DFT results

| Formula | Symmetry | Functional | Result |
|---|---|---|---|
| CdCl2-type CoCl2 | R-3m | rev-vdW-DF2 | conventional cell volume (hexagonal axes) 179.5 Å³; number of atoms in the cell 9 |
| monoclinic C22H14O3 | Cc | r²SCAN+rVV10 | conventional cell volume 1491 Å³; number of formula units Z 4 |
| monoclinic In6AsPS4 | C2/m | SOGGA11 | conventional cell volume (24 atoms) 522.2 Å³; volume per atom 21.76 Å³ |
| Ti8CN3 | Cmmm | DFT-r2SCAN | conventional cell volume (24 atoms) 299.3 Å³ |
| VNb3C2N2 | P3m1 | BEEF-vdW | conventional cell volume (Z = 1) 86.05 Å³ |
| rhombohedral IrSr | R-3m | r²SCAN+rVV10 | conventional cell volume (hexagonal axes) 394.4 Å³; number of atoms in the cell 12 |
| TiGeO4 | P21/c | rigid-ion Morse (force field) | conventional cell volume (Z = 2) 119.1 Å³ |
| tetragonal BiSnAg6 | P4/mmm | DFT-PBEsol | conventional cell volume 151.1 Å³; number of formula units Z 1 |
| monoclinic MoNb2ZrN4 | P2/m | MACE-MPA-0 (machine-learned potential) | conventional cell volume (8 atoms) 88.81 Å³; volume per atom 11.10 Å³ |
| triclinic BiLi2AsF12 | P-1 | SevenNet-l3i5 (machine-learned potential) | conventional cell volume (Z = 1) 222.2 Å³; volume per atom 13.89 Å³ |
| Heusler MnCo2Ga | Fm-3m | DFT-PBE | conventional cell volume (16 atoms) 186.6 Å³ |
| low-cristobalite AlPO4 | C2221 | DFT-r2SCAN | conventional cell volume 352.8 Å³; number of formula units Z 4 |
| rhombohedral Ni2Pt3CoFe2 | R3m | DFT-PBEsol | conventional cell volume (hexagonal axes, 24 atoms) 305.7 Å³; volume per atom 12.74 Å³ |
| rhombohedral Al4IrCo2 | R-3m | DFT (LDA) | conventional cell volume (hexagonal axes, 21 atoms) 273.3 Å³; volume per atom 13.01 Å³ |
| orthorhombic Y2TiO5 | Pnma | DFT-r2SCAN | conventional cell volume 428.5 Å³; number of formula units Z 4 |
| monoclinic NpNiTlS3 | P2_1/m | DFT-r2SCAN | conventional cell volume (Z = 2) 302.4 Å³ |
| orthorhombic Sb2TeSe2 | Pnma | HSE06+D3 | conventional cell volume 544.6 Å³; number of formula units Z 4; volume per atom 27.23 Å³ |
| tetragonal ZnAgCsTe2 | I-4m2 | DFT-r2SCAN | conventional cell volume 323.4 Å³; number of atoms in the cell 10 |
| tetragonal Cd4S2SeTe | P-4m2 | DFT-HSE06 | conventional cell volume 229.0 Å³; number of formula units Z 1 |
| orthorhombic CoAg2Te2 | Ibam | DFT-r2SCAN | conventional cell volume 436.6 Å³; number of formula units Z 4 |
| tetragonal MnCu2Ba2O2Se2 | I4/mmm | PET-OMat-S (machine-learned potential) | conventional cell volume 347.8 Å³; number of formula units Z 2; volume per atom 19.32 Å³ |
| tetragonal Zn8Cu4Sc | I4/mmm | DFT-r2SCAN | conventional cell volume 359.1 Å³; number of formula units Z 2 |
| monoclinic AgAuGe4P4 | P2/c | PET-OMat-S (machine-learned potential) | conventional cell volume (20 atoms) 405.8 Å³; volume per atom 20.29 Å³ |
| orthorhombic CrInMgS4 | Imma | DFT-r2SCAN | conventional cell volume (28 atoms) 578.5 Å³ |
| tetragonal WAg2S4 | I-42m | vdW-DF-cx | conventional cell volume 329.1 Å³; number of formula units Z 2 |
| alpha-cristobalite SiO2 | P41212 | DFT (LDA) | conventional cell volume (12 atoms) 165.0 Å³ |
| monoclinic Ta2S5 | C2/m | DFT-PBEsol | conventional cell volume 349.7 Å³; number of atoms in the cell 14 |
| LaAuTe2 | Pnnm | DFT-r2SCAN | conventional cell volume (Z = 2) 280.6 Å³ |
| rhombohedral ZnNiRhLa | R3m | DFT-r2SCAN | conventional cell volume (hexagonal axes, Z = 3) 230.1 Å³ |
| monoclinic InFeMgO4 | P2_1/m | r²SCAN+U | conventional cell volume 165.6 Å³; number of formula units Z 2 |
| rhombohedral SbInSe2Te | R3m | PBE+D3(BJ) | conventional cell volume (hexagonal axes) 412.0 Å³; number of atoms in the cell 15; volume per atom 27.46 Å³ |
| rhombohedral BTeF | R3m | r²SCAN+rVV10 | conventional cell volume (hexagonal axes) 177.2 Å³; number of formula units Z 3 |